Simulation summary

## Y3AsTe2 [P-3m1]
r²SCAN+rVV10 results
E_hull: 30 meV atom⁻¹
cohesive energy per atom: 5.20 eV per atom
DOS at the Fermi level: 0.43 per eV per atom
unrenormalised electronic heat capacity coefficient: 6.00 mJ/(mol K²)
mass density: 6.03 g/cm^3
ΔE_f with SOC: -1.682 eV per atom

## Ta2NiSe6 [C2/m]
r²SCAN+rVV10 results
E_hull: 10 meV atom⁻¹
cohesive energy per atom: 4.95 eV per atom
DOS at the Fermi level: 0.18 per eV per atom
unrenormalised electronic heat capacity coefficient: 3.78 mJ/(mol K²)
mass density: 7.55 g/cm^3
ΔE_f with SOC: -0.752 eV per atom

## Nb13V3 [Amm2]
DFT (r2SCAN) results
E_hull: 35 meV atom⁻¹
cohesive energy per atom: 6.08 eV per atom
DOS at the Fermi level: 1.02 per eV per atom
unrenormalised electronic heat capacity coefficient: 38.4 mJ/(mol K²)
mass density: 8.11 g/cm^3

## NaU2Se6 [Immm]
r²SCAN+rVV10 results
E_hull: 7 meV atom⁻¹
cohesive energy per atom: 4.57 eV per atom
DOS at the Fermi level: 0.12 per eV per atom
unrenormalised electronic heat capacity coefficient: 2.61 mJ/(mol K²)
mass density: 7.08 g/cm^3
ΔE_f with SOC: -1.308 eV per atom

## Ca3AuGa3Ge2 [P-62m]
DFT (r2SCAN) results
E_hull: 12 meV atom⁻¹
cohesive energy per atom: 3.54 eV per atom
DOS at the Fermi level: 0.17 per eV per atom
unrenormalised electronic heat capacity coefficient: 3.60 mJ/(mol K²)
mass density: 5.98 g/cm^3
ΔE_f with SOC: -0.667 eV per atom

## VRhPt2 [P4/mmm]
DFT (r2SCAN) results
E_hull: 0.0 meV atom⁻¹
cohesive energy per atom: 5.87 eV per atom
DOS at the Fermi level: 0.97 per eV per atom
unrenormalised electronic heat capacity coefficient: 9.12 mJ/(mol K²)
mass density: 15.75 g/cm^3
ΔE_f with SOC: -0.499 eV per atom

## Sr2Pt5Ge4 [Fmmm]
DFT (r2SCAN) results
E_hull: 81 meV atom⁻¹
cohesive energy per atom: 5.05 eV per atom
DOS at the Fermi level: 0.46 per eV per atom
unrenormalised electronic heat capacity coefficient: 11.9 mJ/(mol K²)
mass density: 10.83 g/cm^3
ΔE_f with SOC: -0.709 eV per atom

## HfCuBi [Pmma]
r²SCAN+rVV10 results
E_hull: 41 meV atom⁻¹
cohesive energy per atom: 4.63 eV per atom
DOS at the Fermi level: 0.51 per eV per atom
unrenormalised electronic heat capacity coefficient: 3.60 mJ/(mol K²)
mass density: 11.14 g/cm^3
ΔE_f with SOC: -0.159 eV per atom

## La2CuAgAs2O2 [P-4m2]
DFT (r2SCAN) results
E_hull: 62 meV atom⁻¹
cohesive energy per atom: 5.11 eV per atom
DOS at the Fermi level: 0.49 per eV per atom
unrenormalised electronic heat capacity coefficient: 9.20 mJ/(mol K²)
mass density: 6.92 g/cm^3

## La2TaVN5 [P2_1]
DFT (r2SCAN) results
E_hull: 49 meV atom⁻¹
cohesive energy per atom: 6.41 eV per atom
DOS at the Fermi level: 0.09 per eV per atom
unrenormalised electronic heat capacity coefficient: 1.89 mJ/(mol K²)
mass density: 7.74 g/cm^3
ΔE_f with SOC: -1.471 eV per atom

## Sr2Pt8Ge [Amm2]
DFT (r2SCAN) results
E_hull: 0.0 meV atom⁻¹
cohesive energy per atom: 5.52 eV per atom
DOS at the Fermi level: 0.48 per eV per atom
unrenormalised electronic heat capacity coefficient: 12.5 mJ/(mol K²)
mass density: 14.32 g/cm^3
ΔE_f with SOC: -0.668 eV per atom

## PtAg4Au [P4/mmm]
DFT (r2SCAN) results
E_hull: 34 meV atom⁻¹
cohesive energy per atom: 3.46 eV per atom
DOS at the Fermi level: 0.32 per eV per atom
unrenormalised electronic heat capacity coefficient: 4.50 mJ/(mol K²)
mass density: 13.51 g/cm^3
ΔE_f with SOC: -0.025 eV per atom

## EuWF6 [C2/m]
r²SCAN+U results
E_hull: 46 meV atom⁻¹
DOS at the Fermi level: 0.78 per eV per atom
unrenormalised electronic heat capacity coefficient: 14.64 mJ/(mol K²)
mass density: 4.63 g/cm^3
DOS at E_F with SOC: 0.86 per eV per atom

## Mg3In2Ga2 [C2/m]
DFT (r2SCAN) results
E_hull: 98 meV atom⁻¹
cohesive energy per atom: 2.28 eV per atom
DOS at the Fermi level: 0.36 per eV per atom
unrenormalised electronic heat capacity coefficient: 5.88 mJ/(mol K²)
mass density: 4.89 g/cm^3

## MgAu5Sb [P4/mmm]
DFT (r2SCAN) results
E_hull: 69 meV atom⁻¹
cohesive energy per atom: 3.24 eV per atom
DOS at the Fermi level: 0.38 per eV per atom
unrenormalised electronic heat capacity coefficient: 6.23 mJ/(mol K²)
mass density: 13.66 g/cm^3
ΔE_f with SOC: -0.184 eV per atom

## Ti4CuAg [P4/mmm]
DFT (r2SCAN) results
E_hull: 0.0 meV atom⁻¹
cohesive energy per atom: 4.33 eV per atom
DOS at the Fermi level: 0.57 per eV per atom
unrenormalised electronic heat capacity coefficient: 7.98 mJ/(mol K²)
mass density: 6.22 g/cm^3

## CoRh2TeO8 [Cmmm]
r²SCAN+U results
E_hull: 55 meV atom⁻¹
DOS at the Fermi level: 0.05 per eV per atom
unrenormalised electronic heat capacity coefficient: 1.4 mJ/(mol K²)
mass density: 6.73 g/cm^3
ΔE_f with SOC: -1.098 eV per atom

## BaMg3Ga2 [Immm]
DFT (r2SCAN) results
E_hull: 24 meV atom⁻¹
cohesive energy per atom: 2.45 eV per atom
DOS at the Fermi level: 0.35 per eV per atom
unrenormalised electronic heat capacity coefficient: 4.92 mJ/(mol K²)
mass density: 3.93 g/cm^3

## MgHfCoRh [P4mm]
DFT (r2SCAN) results
E_hull: 63 meV atom⁻¹
cohesive energy per atom: 5.07 eV per atom
DOS at the Fermi level: 0.34 per eV per atom
unrenormalised electronic heat capacity coefficient: 3.16 mJ/(mol K²)
mass density: 9.78 g/cm^3
ΔE_f with SOC: -0.511 eV per atom

## Ti6CoGe2 [P-62m]
DFT (r2SCAN) results
E_hull: 23 meV atom⁻¹
cohesive energy per atom: 5.02 eV per atom
DOS at the Fermi level: 0.71 per eV per atom
unrenormalised electronic heat capacity coefficient: 15.03 mJ/(mol K²)
mass density: 5.80 g/cm^3

## Sr2InBi2 [Cmc2_1]
r²SCAN+rVV10 results
E_hull: 84 meV atom⁻¹
cohesive energy per atom: 3.11 eV per atom
DOS at the Fermi level: 0.21 per eV per atom
unrenormalised electronic heat capacity coefficient: 2.45 mJ/(mol K²)
mass density: 6.63 g/cm^3
ΔE_f with SOC: -0.767 eV per atom

## BaTi3Bi4 [Fmmm]
r²SCAN+rVV10 results
E_hull: 0.0 meV atom⁻¹
cohesive energy per atom: 3.94 eV per atom
DOS at the Fermi level: 0.34 per eV per atom
unrenormalised electronic heat capacity coefficient: 6.32 mJ/(mol K²)
mass density: 8.89 g/cm^3
ΔE_f with SOC: -0.516 eV per atom

## RbPuAu2Sb2 [P-3m1]
r²SCAN+rVV10 results
E_hull: 0.0 meV atom⁻¹
cohesive energy per atom: 3.62 eV per atom
DOS at the Fermi level: 0.08 per eV per atom
unrenormalised electronic heat capacity coefficient: 1.14 mJ/(mol K²)
mass density: 9.16 g/cm^3
ΔE_f with SOC: -0.646 eV per atom

## HfGa2 [Imma]
DFT (r2SCAN) results
E_hull: 6 meV atom⁻¹
cohesive energy per atom: 4.51 eV per atom
DOS at the Fermi level: 0.18 per eV per atom
unrenormalised electronic heat capacity coefficient: 1.26 mJ/(mol K²)
mass density: 10.34 g/cm^3
ΔE_f with SOC: -0.495 eV per atom

## ScNiIn2 [I4/mmm]
DFT (r2SCAN) results
E_hull: 46 meV atom⁻¹
cohesive energy per atom: 3.78 eV per atom
DOS at the Fermi level: 0.66 per eV per atom
unrenormalised electronic heat capacity coefficient: 6.24 mJ/(mol K²)
mass density: 7.31 g/cm^3

## UTe4Cl6 [C2/m]
r²SCAN+rVV10 results
E_hull: 31 meV atom⁻¹
cohesive energy per atom: 3.34 eV per atom
DOS at the Fermi level: 0.48 per eV per atom
unrenormalised electronic heat capacity coefficient: 12.3 mJ/(mol K²)
mass density: 4.29 g/cm^3
ΔE_f with SOC: -1.169 eV per atom

## tetragonal tungsten bronze Ba3Ta5O15
DFT (r2SCAN) results
E_hull: 0.0 meV atom⁻¹
cohesive energy per atom: 7.11 eV per atom
DOS at the Fermi level: 0.10 per eV per atom
unrenormalised electronic heat capacity coefficient: 5.8 mJ/(mol K²)
mass density: 8.13 g/cm^3
ΔE_f with SOC: -3.264 eV per atom

## ordered In0.1875Ga0.75Al0.0625 [P4/mmm]
DFT (r2SCAN) results
E_hull: 122 meV atom⁻¹
cohesive energy per atom: 2.68 eV per atom
DOS at the Fermi level: 0.39 per eV per atom
unrenormalised electronic heat capacity coefficient: 0.92 mJ/(mol K²)
mass density: 6.36 g/cm^3

## Sr2Au2Zn [Immm]
DFT (r2SCAN) results
E_hull: 55 meV atom⁻¹
cohesive energy per atom: 3.03 eV per atom
DOS at the Fermi level: 0.35 per eV per atom
unrenormalised electronic heat capacity coefficient: 4.20 mJ/(mol K²)
mass density: 8.04 g/cm^3
ΔE_f with SOC: -0.647 eV per atom

## Fe6ZnAl [Amm2]
DFT (r2SCAN) results
E_hull: 43 meV atom⁻¹
cohesive energy per atom: 4.20 eV per atom
DOS at the Fermi level: 0.51 per eV per atom
unrenormalised electronic heat capacity coefficient: 9.60 mJ/(mol K²)
mass density: 7.28 g/cm^3

## Ga2Sn3 [I4/mmm]
DFT (r2SCAN) results
E_hull: 230 meV atom⁻¹
cohesive energy per atom: 2.86 eV per atom
DOS at the Fermi level: 0.45 per eV per atom
unrenormalised electronic heat capacity coefficient: 5.35 mJ/(mol K²)
mass density: 6.95 g/cm^3
ΔE_f with SOC: 0.234 eV per atom

## Ta2RhGa3 [P6_3/mmc]
DFT (r2SCAN) results
E_hull: 44 meV atom⁻¹
cohesive energy per atom: 5.42 eV per atom
DOS at the Fermi level: 0.51 per eV per atom
unrenormalised electronic heat capacity coefficient: 7.14 mJ/(mol K²)
mass density: 12.38 g/cm^3
ΔE_f with SOC: -0.440 eV per atom